DFT results

Ta5Mo4Pt [P4/mmm] by DFT-r2SCAN → imaginary dielectric function ε2 (interband only) at 0.5 eV 109, imaginary dielectric function ε2 (interband only) at 0.75 eV 77, imaginary dielectric function ε2 (interband only) at 1 eV 51, imaginary dielectric function ε2 (interband only) at 1.25 eV 41, imaginary dielectric function ε2 (interband only) at 1.5 eV 33, imaginary dielectric function ε2 (interband only) at 2 eV 25
ScRhBi [F-43m] by DFT-r2SCAN → imaginary dielectric function ε2 (interband only) at 0.5 eV 26, imaginary dielectric function ε2 (interband only) at 0.75 eV 6.4, imaginary dielectric function ε2 (interband only) at 1 eV 2.5, imaginary dielectric function ε2 (interband only) at 1.25 eV 1.2, imaginary dielectric function ε2 (interband only) at 1.5 eV 0.97, imaginary dielectric function ε2 (interband only) at 2 eV 8.6
La2CCl [R-3m] by DFT-r2SCAN → imaginary dielectric function ε2 (interband only) at 3 eV 3.6, imaginary dielectric function ε2 (interband only) at 5 eV 5.1
Ba2Cu2SbAs [P-6m2] by r2SCAN+rVV10 → imaginary dielectric function ε2 (interband only) at 3 eV 7.9, imaginary dielectric function ε2 (interband only) at 5 eV 7.6
La2MgAl2 [Cmmm] by DFT-r2SCAN → imaginary dielectric function ε2 (interband only) at 0.5 eV 29, imaginary dielectric function ε2 (interband only) at 0.75 eV 25, imaginary dielectric function ε2 (interband only) at 1 eV 31, imaginary dielectric function ε2 (interband only) at 1.25 eV 26, imaginary dielectric function ε2 (interband only) at 1.5 eV 28, imaginary dielectric function ε2 (interband only) at 2 eV 21
MgInSn2 [P4/mmm] by DFT-r2SCAN → imaginary dielectric function ε2 (interband only) at 3 eV 8.2, imaginary dielectric function ε2 (interband only) at 5 eV 1.6
shandite-type Pd3Pb2S2 by DFT-r2SCAN → imaginary dielectric function ε2 (interband only) at 3 eV 12, imaginary dielectric function ε2 (interband only) at 5 eV 6.3
La2CuN [Cmcm] by DFT-r2SCAN → imaginary dielectric function ε2 (interband only) at 3 eV 8.2, imaginary dielectric function ε2 (interband only) at 5 eV 6.1
Y3Ag2Zn2 [C2/m] by DFT-r2SCAN → imaginary dielectric function ε2 (interband only) at 0.5 eV 73, imaginary dielectric function ε2 (interband only) at 0.75 eV 55, imaginary dielectric function ε2 (interband only) at 1 eV 35, imaginary dielectric function ε2 (interband only) at 1.25 eV 26, imaginary dielectric function ε2 (interband only) at 1.5 eV 18, imaginary dielectric function ε2 (interband only) at 2 eV 15
hexagonal osmium diboride by DFT-r2SCAN → imaginary dielectric function ε2 (interband only) at 0.5 eV 41, imaginary dielectric function ε2 (interband only) at 0.75 eV 34, imaginary dielectric function ε2 (interband only) at 1 eV 19, imaginary dielectric function ε2 (interband only) at 1.25 eV 19, imaginary dielectric function ε2 (interband only) at 1.5 eV 17, imaginary dielectric function ε2 (interband only) at 2 eV 15
Y2Ir6B [Fm-3m] by DFT-r2SCAN → imaginary dielectric function ε2 (interband only) at 3 eV 23, imaginary dielectric function ε2 (interband only) at 5 eV 13
RuIrTe4 [P2/m] by DFT-r2SCAN → imaginary dielectric function ε2 (interband only) at 0.5 eV 12, imaginary dielectric function ε2 (interband only) at 0.75 eV 6.1, imaginary dielectric function ε2 (interband only) at 1 eV 4.7, imaginary dielectric function ε2 (interband only) at 1.25 eV 4.1, imaginary dielectric function ε2 (interband only) at 1.5 eV 8.3, imaginary dielectric function ε2 (interband only) at 2 eV 15
ScTiRh4Al2 [P4/mmm] by DFT-r2SCAN → imaginary dielectric function ε2 (interband only) at 3 eV 18, imaginary dielectric function ε2 (interband only) at 5 eV 12
Sr3Zn3Ga2 [Cmcm] by DFT-r2SCAN → imaginary dielectric function ε2 (interband only) at 3 eV 10, imaginary dielectric function ε2 (interband only) at 5 eV 3.8
LaPd2Si [Pnma] by DFT-r2SCAN → imaginary dielectric function ε2 (interband only) at 0.5 eV 34, imaginary dielectric function ε2 (interband only) at 0.75 eV 28, imaginary dielectric function ε2 (interband only) at 1 eV 33, imaginary dielectric function ε2 (interband only) at 1.25 eV 27, imaginary dielectric function ε2 (interband only) at 1.5 eV 28, imaginary dielectric function ε2 (interband only) at 2 eV 19
Ca5Ge2Si [I4/mcm] by DFT-r2SCAN → imaginary dielectric function ε2 (interband only) at 3 eV 13, imaginary dielectric function ε2 (interband only) at 5 eV 5.8